r2SCAN meta-GGA run on orthorhombic scandium iridium carbide Sc3IrC4 (Immm, #71) finished: Im ε_inter at ħω = 3 eV = 12, Im ε_inter at ħω = 5 eV = 7.7
r2SCAN meta-GGA run on monoclinic intermetallic La2Zn3In2 (C2/m, #12) finished: Im ε_inter at ħω = 3 eV = 12, Im ε_inter at ħω = 5 eV = 7.0
r2SCAN meta-GGA run on LaFe2Si (R-3m) finished: Im ε_inter at ħω = 3 eV = 11, Im ε_inter at ħω = 5 eV = 6.2
r2SCAN meta-GGA run on monoclinic intermetallic MgPt2Sn2 (C2/m, #12) finished: Im ε_inter at ħω = 3 eV = 12, Im ε_inter at ħω = 5 eV = 6.2
r2SCAN meta-GGA run on cubic intermetallic ZrNiCuAl (F-43m, #216) finished: Im ε_inter at ħω = 0.5 eV = 6.1, Im ε_inter at ħω = 0.75 eV = 54, Im ε_inter at ħω = 1 eV = 40, Im ε_inter at ħω = 1.25 eV = 29, Im ε_inter at ħω = 1.5 eV = 22, Im ε_inter at ħω = 2 eV = 14
r2SCAN+rVV10 run on La4Bi2PS (Imma) finished: Im ε_inter at ħω = 3 eV = 10, Im ε_inter at ħω = 5 eV = 8.1
r2SCAN meta-GGA run on NiPtGe2 (Pmc21) finished: Im ε_inter at ħω = 3 eV = 16, Im ε_inter at ħω = 5 eV = 11
r2SCAN meta-GGA run on CeTcIrSi2 (I-4m2) finished: Im ε_inter at ħω = 0.5 eV = 58, Im ε_inter at ħω = 0.75 eV = 41, Im ε_inter at ħω = 1 eV = 42, Im ε_inter at ħω = 1.25 eV = 23, Im ε_inter at ħω = 1.5 eV = 20, Im ε_inter at ħω = 2 eV = 16
r2SCAN meta-GGA run on orthorhombic intermetallic SrZnAl3 (Cmcm, #63) finished: Im ε_inter at ħω = 3 eV = 21, Im ε_inter at ħω = 5 eV = 4.4
r2SCAN meta-GGA run on Ir4ZnAl3 (Pmmm) finished: Im ε_inter at ħω = 3 eV = 12, Im ε_inter at ħω = 5 eV = 7.5
r2SCAN meta-GGA run on rhombohedral intermetallic La2Au17 (R-3m, #166) finished: Im ε_inter at ħω = 0.5 eV = 120, Im ε_inter at ħω = 0.75 eV = 76, Im ε_inter at ħω = 1 eV = 44, Im ε_inter at ħω = 1.25 eV = 27, Im ε_inter at ħω = 1.5 eV = 20, Im ε_inter at ħω = 2 eV = 11
r2SCAN meta-GGA run on rhombohedral intermetallic LaRh2Ir (R-3m, #166) finished: Im ε_inter at ħω = 3 eV = 18, Im ε_inter at ħω = 5 eV = 9.4
r2SCAN meta-GGA run on rhombohedral intermetallic Ba3Pt7Cu2 (R-3m, #166) finished: Im ε_inter at ħω = 0.5 eV = 27, Im ε_inter at ħω = 0.75 eV = 19, Im ε_inter at ħω = 1 eV = 18, Im ε_inter at ħω = 1.25 eV = 21, Im ε_inter at ħω = 1.5 eV = 33, Im ε_inter at ħω = 2 eV = 26
r2SCAN meta-GGA run on rhombohedral intermetallic Sc4Ir2PdGa (R-3m, #166) finished: Im ε_inter at ħω = 0.5 eV = 58, Im ε_inter at ħω = 0.75 eV = 49, Im ε_inter at ħω = 1 eV = 31, Im ε_inter at ħω = 1.25 eV = 17, Im ε_inter at ħω = 1.5 eV = 10, Im ε_inter at ħω = 2 eV = 7.4
r2SCAN meta-GGA run on tetragonal intermetallic Cr3Ru (P4/mmm, #123) finished: Im ε_inter at ħω = 0.5 eV = 58, Im ε_inter at ħω = 0.75 eV = 34, Im ε_inter at ħω = 1 eV = 27, Im ε_inter at ħω = 1.25 eV = 26, Im ε_inter at ħω = 1.5 eV = 28, Im ε_inter at ħω = 2 eV = 35
r2SCAN meta-GGA run on hexagonal scandium manganese silicide ScMn3Si2 (P6/mmm, #191) finished: Im ε_inter at ħω = 3 eV = 15, Im ε_inter at ħω = 5 eV = 8.5
r2SCAN meta-GGA run on La2Pd4GaAl (P-3m1) finished: Im ε_inter at ħω = 3 eV = 10, Im ε_inter at ħω = 5 eV = 7.0
r2SCAN meta-GGA run on tetragonal sodium palladium hydride NaPdH2 (P4/mmm, #123) finished: Im ε_inter at ħω = 3 eV = 2.9, Im ε_inter at ħω = 5 eV = 1.9
r2SCAN meta-GGA run on hexagonal YScCTe (P-6m2, #187) finished: Im ε_inter at ħω = 3 eV = 6.9, Im ε_inter at ħω = 5 eV = 8.6
r2SCAN meta-GGA run on tetragonal YTiAsO (P4/nmm, #129) finished: Im ε_inter at ħω = 3 eV = 7.1, Im ε_inter at ħω = 5 eV = 8.6
r2SCAN meta-GGA run on Li5Pt2Si (P-4m2) finished: Im ε_inter at ħω = 3 eV = 9.1, Im ε_inter at ħω = 5 eV = 3.6
r2SCAN meta-GGA run on BaNi2Al3 (Cmcm) finished: Im ε_inter at ħω = 0.5 eV = 70, Im ε_inter at ħω = 0.75 eV = 48, Im ε_inter at ħω = 1 eV = 39, Im ε_inter at ħω = 1.25 eV = 26, Im ε_inter at ħω = 1.5 eV = 19, Im ε_inter at ħω = 2 eV = 15
r2SCAN meta-GGA run on orthorhombic intermetallic Ba3Mg3Sn8 (Immm, #71) finished: Im ε_inter at ħω = 3 eV = 15, Im ε_inter at ħω = 5 eV = 5.4
r2SCAN+rVV10 run on tetragonal intermetallic YMgBi2 (P4/nmm, #129) finished: Im ε_inter at ħω = 0.5 eV = 29, Im ε_inter at ħω = 0.75 eV = 27, Im ε_inter at ħω = 1 eV = 23, Im ε_inter at ħω = 1.25 eV = 14, Im ε_inter at ħω = 1.5 eV = 14, Im ε_inter at ħω = 2 eV = 20